- C2H8NO2P [P21/c]: r2SCAN+rVV10 ΔE<sub>hull</sub> 57 meV atom⁻¹, atomization energy per atom 4.10 eV/atom, D<sub>calc</sub> 1.58 g/cc
- La2FeInO6 [P21/c]: r2SCAN+U ΔE<sub>hull</sub> 24 meV atom⁻¹, D<sub>calc</sub> 6.85 g/cc
- Sc2Cl3 [C2/m]: r2SCAN+rVV10 ΔE<sub>hull</sub> 0.0 meV atom⁻¹, atomization energy per atom 4.56 eV/atom, D<sub>calc</sub> 2.75 g/cc
- AgAtCl2 [C2/m]: r2SCAN+rVV10 ΔE<sub>hull</sub> 29 meV atom⁻¹, D<sub>calc</sub> 5.76 g/cc, formation energy with SOC -0.535 eV/atom
- Na2CdZn2O4 [C2/m]: r²SCAN ΔE<sub>hull</sub> 24 meV atom⁻¹, atomization energy per atom 3.44 eV/atom, D<sub>calc</sub> 4.88 g/cc
- PbEr2Se4 [Pnma]: r2SCAN+rVV10 (remark: 4f levels left out) ΔE<sub>hull</sub> 8 meV atom⁻¹, D<sub>calc</sub> 7.59 g/cc, formation energy with SOC -1.709 eV/atom; vs experiment: density 7.487 g/cm³ (orthorhombic, calculated from X-ray cell)
- Ca3CoN3 [P63/m]: r²SCAN ΔE<sub>hull</sub> 0.0 meV atom⁻¹, atomization energy per atom 4.47 eV/atom, D<sub>calc</sub> 3.33 g/cc
- V<sub>2</sub>O<sub>5</sub> [P2<sub>1</sub>/c]: r2SCAN+rVV10 ΔE<sub>hull</sub> 63 meV atom⁻¹, atomization energy per atom 5.89 eV/atom, D<sub>calc</sub> 3.08 g/cc; vs experiment: V2O5 (Pmmn): cohesive energy 5.56 eV per atom; V2O5 (orthorhombic, Pmmn): density 3.36 g/cm³
- Cs2NiP2S6 [P21/c]: r2SCAN+rVV10 ΔE<sub>hull</sub> 0.0 meV atom⁻¹, atomization energy per atom 3.78 eV/atom, D<sub>calc</sub> 3.38 g/cc
- FeV<sub>3</sub>(PO<sub>4</sub>)<sub>6</sub> [R3]: r2SCAN+U ΔE<sub>hull</sub> 38 meV atom⁻¹, D<sub>calc</sub> 3.01 g/cc
- MgAl<sub>2</sub>Si<sub>6</sub>O<sub>16</sub> [P1]: r²SCAN ΔE<sub>hull</sub> 90 meV atom⁻¹, atomization energy per atom 6.30 eV/atom, D<sub>calc</sub> 2.25 g/cc
- PuIrH<sub>3</sub> [P-1]: r²SCAN ΔE<sub>hull</sub> 0.0 meV atom⁻¹, atomization energy per atom 4.03 eV/atom, D<sub>calc</sub> 13.45 g/cc, formation energy with SOC -0.546 eV/atom